{"formula": "YAlN2", "sg": "#156", "xc": "GGA-PBEsol", "remark": "without LO-TO splitting", "top zone-centre optical mode [cm^-1]": 705}
{"formula": "GaBPSb", "sg": "#156", "case": "at a pressure of 1.5 GPa", "xc": "PET-OMAD-S (machine-learned potential)", "average κL at 300 K [W/(m·K)]": 51.91, "κ_lat ⊥ c at 300 K [W/(m·K)]": 58.21, "κL,c(300 K) [W/(m·K)]": 39.30, "isotopically pure lattice thermal conductivity κ_pure at 300 K, averaged over x, y and z [W/(m·K)]": 54.25}